[PBE+U] LiCu3V2F12 in Cmmm (remark: another spin order may be lower): magnetic moment = 2.00 μB per formula unit
[r2SCAN+rVV10] C₂₄H₂₆CuO₄ in P1̄: magnetic moment = 1.00 μB per formula unit
[r2SCAN] tetragonal La2CoO4 in I4/mmm: magnetic moment = 0.00 μB per formula unit
[LDA] Co₄HfIn₄Ni₄Zr₃ in P4̄3m (remark: another spin order may be lower): magnetic moment = 2.49 μB per formula unit
[r2SCAN] SrAg3Sb2 in C2/m: magnetic moment = 0.00 μB per formula unit
[PBE] Co2AgZn in C2/m (remark: another spin order may be lower): magnetic moment = 3.05 μB per formula unit
[r2SCAN] Fe₁₃Ni₃ in Amm2: magnetic moment = 38.33 μB per formula unit
[r2SCAN] V4O2H7F in P1 (remark: another spin order may be lower): magnetic moment = 8.00 μB per formula unit
[r2SCANh] GaGe₂NaO₆ in C2/c: magnetic moment = 0.00 μB per formula unit
[HSE06] Cu₂NaSbSe₄ in I4̄2m: magnetic moment = 0.00 μB per formula unit
[PBEsol] IrO₆RhSr in P312 (remark: other calculations of this phase find no net moment): magnetic moment = 1.43 μB per formula unit
[LDA] S₈TiV₂Zr in C2/m (remark: another spin order may be lower): magnetic moment = 1.36 μB per formula unit